We ran PBE+D3 on kotoite-type trinickel diborate (remark: D3 may have made this false; in its own antiferromagnetic order) and found that its magnetic moment per atom is 0.00 μ_B/atom.